First-principles data

tetragonal FeCoPd (space group I4mm, tetragonal) by DFT-LDA (remark: another spin order may be lower) → total spin moment 4.67 μB per formula unit
In3N (space group P63/m) by r2SCAN meta-GGA → total spin moment per formula unit 0.00 μB
rhombohedral Sc₃Co₇B₂ (space group R3̄m, rhombohedral) by r2SCAN meta-GGA → magnetic moment 0.00 μB/formula unit
trigonal TlCdCrCl₆ (space group P312, trigonal) by HSE06 hybrid DFT (remark: another spin order may be lower) → magnetic moment 3.00 μB per formula unit
cubic KBaCoF₆ (space group F4̄3m, cubic) by r2SCAN+U → magnetic moment per formula unit 0.00 μB
Mo2AlB2 (space group I-4m2) by r2SCAN meta-GGA → magnetic moment 0.00 μB per formula unit
Sc2VCrC4 (space group Pmmn) by DFT (PBE) → net magnetic moment 0.00 μB per formula unit
tetragonal HoPd₄Au₂Tl (space group I4/mmm, tetragonal) by vdW-DF3-opt2 (remark: 4f moments left out) → magnetic moment 0.00 μB/formula unit
orthorhombic Nd₂CuSbO₇ (space group Imma, orthorhombic) by r2SCAN+U (remark: 4f moments left out) → total magnetic moment per formula unit 0.00 μB
cubic CuCr₂O₄ by DFT (PBE) → net magnetic moment 5.00 μB/formula unit
hexagonal Ho₃FeAl₃Si₂ (space group P6̄2m, hexagonal) by DFT (PBE) (remark: 4f moments left out) → total spin moment 0.00 μB/formula unit
orthorhombic Fe₂Co₂NiPt₃ (space group Fmmm, orthorhombic) by MVS (remark: another spin order may be lower) → magnetic moment 12.24 μB/formula unit
tetragonal ThGeTe (space group P4/nmm, tetragonal) by r2SCAN+rVV10 → net moment 0.00 μB/formula unit
hexagonal YMn₆Sn₆ (space group P6/mmm, hexagonal) by DFT (PBE) → total spin moment 12.93 μB/formula unit
monoclinic K₂NaTlZn₆O₈ (space group P2₁, monoclinic) by r2SCAN meta-GGA → net magnetic moment per f.u. 0.00 μB
tetragonal Sr₂TiNbO₆ (space group I4/m, tetragonal) by r2SCAN meta-GGA → net magnetic moment per f.u. 0.00 μB
tetragonal Cs₂IrFCl₅ (space group I4mm, tetragonal) by HSE06 hybrid DFT → magnetic moment per formula unit 1.00 μB
orthorhombic OsF₄ (space group Fdd2, orthorhombic) by r2SCAN+rVV10 (remark: the magnetic order is undecided) → magnetic moment per formula unit 2.0 μB
orthorhombic AgGaSiSe₄ (space group P222₁, orthorhombic) by r2SCAN meta-GGA → magnetic moment 0.00 μB/formula unit
AlF3 (space group Pm-3m) by r2SCAN meta-GGA → total magnetic moment 0.00 μB per formula unit
monoclinic Zr₄BN (space group C2/m, monoclinic) by r2SCAN meta-GGA → magnetic moment per formula unit 0.00 μB
cubic KOs₂O₆ (space group Fm3̄m, cubic) by DFT (PBEsol) → magnetic moment 0.00 μB/formula unit
tetragonal K₂AgPdCl₅ (space group P4/mmm, tetragonal) by HSE06 hybrid DFT → total spin moment 0.00 μB/formula unit
cubic MgCr₅O₈ (space group F4̄3m, cubic) by r2SCAN-L (remark: another spin order may be lower) → magnetic moment 16.00 μB/formula unit
tetragonal Al₆MoWCo₄ (space group I4/mmm, tetragonal) by DFT-LDA → total magnetic moment 0.00 μB per formula unit
orthorhombic La₂Te₃ (space group Pnma, orthorhombic) by r2SCAN+rVV10 → net magnetic moment 0.00 μB per formula unit
orthorhombic Ce₂Ni₂Sn (space group Immm, orthorhombic) by PBEsol+SOC → magnetic moment per formula unit 0.54 μB
wurtzite HgTe by r2SCAN+rVV10 → total spin moment 0.00 μB per formula unit
rhombohedral Sc₃Ru₄Sn (space group R3, rhombohedral) by r2SCAN meta-GGA → magnetic moment 0.00 μB per formula unit
monoclinic AgBi₂O₆ (space group P2₁/c, monoclinic) by r2SCAN meta-GGA → total magnetic moment 0.00 μB/formula unit
Ti8InBi2 (space group C2/m) by r2SCAN meta-GGA → net moment 0.00 μB/formula unit
orthorhombic VIr by r2SCAN meta-GGA (remark: the magnetic order is undecided) → magnetic moment 0.00 μB per formula unit